Slack's formula on r2SCAN+rVV10's elastic constants gives LiIn3GaP3TeS in Imm2 a lattice thermal conductivity estimated with the Slack equation at 300 K of 2.6 W/(m K).